Calculated properties

the rhombohedral GaInZn3O6(01-12) surface [R3m] was studied in r²SCAN (remark: may be polar), where its surface energy equals 1.47 J/m².

Within r2SCAN+U+rVV10, monoclinic MnIBr4 [C2/c] is found to have a magnetisation of 0.24 T and a spin polarisation at Fermi level of 99 %.

orthorhombic CrLi5Br4Cl4 [Cmmm] was studied in r2SCAN+U, where its electron mass (along a) equals 11 m_e and its electron mass (along c) equals 11 m_e.

tetragonal ZnPt3La2P4 [P-4m2] was studied in r²SCAN, where its absorption of a small sphere in water (400 to 700 nm) equals 14 μm²/μm³ and its absorption of a small sphere in water (700 to 1350 nm) equals 6.6 μm²/μm³.

Within HSE, NiPaIrO6 [P42nm] is found to have a calculated least direct gap of 1.67 eV.

Within optB88-vdW, trigonal Mg2SiO4 [P-3m1] is found to have a calculated band gap of 4.88 eV. Measurements on Mg2SiO4 (forsterite, olivine, Pnma) find a band gap of 8.8 eV (approximate).

the tetragonal ordered Ba2.5Ca0.5Mg2(101) surface [P4/mmm] (t_film = 12.6 Å) was studied in GGA-PBEsol (remark: doubtful), where its density of states within about 0.2 eV of the Fermi level equals 1.239 states/eV per atom.

Within r²SCAN, KBeMnS3 [Cmcm] is found to have a formation energy of -1.18 eV per atom.